compound  space group  method  formation energy relative to the convex hull [meV/atom]  cohesive energy [eV/atom]  density of states at the Fermi energy [per eV per atom]  band-structure Sommerfeld coefficient γ$_{band}$ [mJ/(mol K²)]  mass per unit volume [g/cm^3]  formation energy per atom including spin-orbit coupling [eV/atom]
Y$_{6}$ZnBi$_{2}$  P-62m  r2SCAN+rVV10  0.0  4.29  0.38  8.10  6.57  -0.622